Simulation summary

Al$_2$InP$_3$ in Cc was studied in GFN1-xTB (tight binding), where its cell volume equals 551.0 Å³, its number of atoms in the cell equals 24 and its volume per atom equals 22.96 Å³.
BrF$_5$RbRu in P2$_1$/m was studied in r2SCAN+rVV10, where its unit cell volume (16 atoms) equals 275.4 Å³.
Br$_5$ClGeRb$_2$ in I4mm was studied in HSE06+D3, where its cell volume (Z = 2) equals 538.4 Å³.
Within DFT-PBEsol, Ba$_3$Se$_5$Si in I4/mcm is found to have a conventional cell volume of 1045 Å³ and a number of formula units Z of 4.